- rhombohedral ZrTiZn17 (R3m, no. 160): r2SCAN meta-GGA DOS(EF) 0.30 per eV per atom
- orthorhombic Ti5Au6Al (Immm, no. 71): r2SCAN meta-GGA DOS(EF) 0.57 per eV per atom
- V12ZnGa3 (Pmmm): r2SCAN meta-GGA DOS(EF) 1.02 per eV per atom
- tetragonal Ba2Mg4InSn3 (P-4m2, no. 115): r2SCAN meta-GGA DOS(EF) 0.29 per eV per atom